Simulation summary

## SrAg3Al2 in Cmcm
r2SCAN meta-GGA results
ratio of absorption cross-section to particle volume for a small sphere suspended in water at wavelengths of 400 to 700 nm: 20 μm²/μm³
ratio of absorption cross-section to particle volume for a small sphere suspended in water at wavelengths of 700 to 1350 nm: 5.5 μm²/μm³

## Mn2Sb2O7 in P3121
r2SCAN+U results
average QTAIM charge of Mn: 1.57 e
average QTAIM charge of Sb: 3.12 e
average QTAIM charge of O: -1.34 e

## Na2Cs in P6_3/mmc
PET-OMAD-S (machine-learned potential) results
volume per atom: 53.8 Å³ per atom

## amorphous Zn74Sn26 oxide
r2SCAN with HSE06's shift results
remark: a learned potential made the glass
refractive index at a wavelength of 633 nm: 2.091

## Ti2NbAlC2 in P3m1
MACE-MPA-0 (machine-learned potential) results
polycrystalline shear modulus in the Voigt-Reuss-Hill approximation: 109.8 GPa
modulus of elasticity (Hill average): 269.3 GPa
elastic stiffness constant C11: 355.9 GPa
elastic stiffness constant C12: 118.1 GPa
elastic stiffness constant C13: 80.14 GPa
elastic stiffness constant C33: 243.2 GPa

## FrVS2 in C2/c
r2SCAN+rVV10 results
energy separation between the two highest valence bands: 0.00 eV

## Zr10In3Bi3 in P-62m
r2SCAN meta-GGA results
L*: 78
a* coordinate in CIELAB color space: -4
b*: 11
C* (CIELAB color): 12

## SrPt4Si4 in I422
r2SCAN meta-GGA results
free-carrier plasma frequency: 2.50 eV
r.m.s. Fermi speed: 5.63 ×10⁵ m/s
ρλ: 46.4 ×10⁻¹⁶ Ω m²
plasma frequency along the direction where it is lowest: 2.35 eV
maximum plasma frequency: 2.57 eV
ρλ product along the best axis: 44.5 ×10⁻¹⁶ Ω m²

## Sr2TiO3 in Immm
the RPA on formation and cohesion (on r2SCAN's orbitals) results
RPA cohesive energy: 5.42 eV/atom

## RbICl2 in P6_3/mmc
optB88-vdW results
volume per atom: 45.8 Å³ per atom

## KMnCrCl5 in C2/c
HSE06 hybrid DFT results
highest Mn on-site moment magnitude within atom-centered spheres: 4.33 μ_B
highest Cr on-site moment magnitude within atom-centered spheres: 3.44 μ_B

## CaSbCl6 in C2/m
r2SCAN+rVV10 shifted to the HSE06 gap results
RI at 589 nm (29° from the c axis): 1.82
RI at 589 nm (vibration direction 12° from a): 1.89
refractive index at 589 nm for light polarized along b: 2.05

## Gd2Co2B3C in P1, at 1.5 GPa
DFT (PBEsol) results
net magnetic moment μ: 1.73 Bohr magnetons per atom

## WIr7 in Fm-3m
HSEsol results
theoretical bandgap energy: 0.00 eV

## WRhPd in Cmcm
r2SCAN meta-GGA results
formation energy per atom: -0.16 eV/atom

## BN, chromium hopping between interstitial positions, zinc-blende, charge state +2, unpaired electrons: 2
RPA+ on r2SCAN's orbitals results
remark: this method missed its lab check
activation energy for 3D migration: 2.23 eV

## Rb2CoF4 in I4/mmm, +1% uniaxial deformation along [110]
r2SCAN meta-GGA results
cell parameter a: 4.145 Å
unit cell dimension c: 13.59 Å
calculated density: 4.351 g/cm^3
mean nearest-neighbour distance: 2.256 Å
shortest Rb nearest-neighbour distance: 2.822 Å
maximum first-shell Rb–neighbour separation r_max: 2.950 Å
measured: unstrained Rb2CoF4 (K2NiF4 type, I4/mmm): a = 4.135, c = 13.67 Å

## Ca3NdTbTe2Se3 in R3m
r2SCAN+rVV10 results
remark: 4f moments left out
net magnetic moment μ: 0.00 Bohr magnetons per atom

## La4ScMg5 in P4/mmm
r2SCAN meta-GGA results
EFG Vzz (Sc): 0.68 ×10²¹ V/m²
asymmetry parameter η of the Sc EFG tensor: 0.00
magnitude of e²qQ/h at the Sc site: 3.60 MHz
highest Sc NQR frequency: 0.772 MHz

## Sc2Pd2Ga3 in C2/m
r2SCAN meta-GGA results
mean Sc Bader volume: 11.8 Å3
mean Pd Bader volume: 22.2 Å3
mean Ga Bader volume: 17.3 Å3

## Ba4Si2Te5Se3 in P1
r2SCAN+rVV10 results
modulus of rigidity: 14.5 GPa
E-modulus: 37.4 GPa
negative ratio of transverse to axial strain: 0.29
calculated density: 5.13 g/cm^3
bulk modulus of elasticity: 29.0 GPa
universal anisotropy factor AU: 1.5

## melt-quenched amorphous Si0.6La0.3P0.1Ox
r2SCAN meta-GGA results
remark: a learned potential made the glass
static relative permittivity εr: 8.652

## La2AgPdO6 in P-1
r2SCAN meta-GGA results
electron effective mass along a direction 21° from [110]: 2.5 m0
electron effective mass in a direction tilted 20 degrees from the c axis: 3.1 m0
electron effective mass along a direction 7° from [1−10]: 12 m0

## K2NiF4-type Sr2TiO4, nitrogen-on-oxygen substitution (NO), Wyckoff 4c, x = 0, y = 0.5, z = 0, in the chemical potential limit that most favors the defect
r2SCAN with HSE06 band edges results
remark: further charges may be stable
formation energy for EF in the middle of the band gap: 1.75 eV

## Mg5Ag4Bi in P4/mmm
r2SCAN meta-GGA results
interband imaginary permittivity ε″ at 3 eV: 4.5
interband imaginary permittivity ε″ at 5 eV: 2.8

## Ca2BiCrO6 in Cmc2_1
r2SCAN+U results
O 2p orbital occupancy per atom: 5.0
O 2p-band center vs. VBM (occupied states): -3.69 eV

## La3Ni2Si2 in Immm
r2SCAN meta-GGA results
interband imaginary permittivity ε″ at 3 eV: 10
interband imaginary permittivity ε″ at 5 eV: 7.2

## Ca5Sb3 in P6_3/mcm
r2SCAN+rVV10 results
formation energy per atom: -1.19 eV/atom

## Sc5Ru4Sn in P4/mmm
r2SCAN meta-GGA results
interband imaginary permittivity ε″ at 3 eV: 17
interband imaginary permittivity ε″ at 5 eV: 12

## (11-20) NaO surface in P6_3/mmc, 7.4 Å thick film
HSE06 hybrid DFT results
theoretical bandgap energy: 2.86 eV

## Ag2HgSiO4 in Fmm2
HSE06 with spin–orbit coupling results
thermoelectric power of the undoped crystal at 600 K: -667 μV K⁻¹
thermoelectric power of the undoped crystal at 900 K: -485 μV K⁻¹

## CoNiCu in P3m1
DFT (PBEsol) results
net magnetic moment μ: 0.70 Bohr magnetons per atom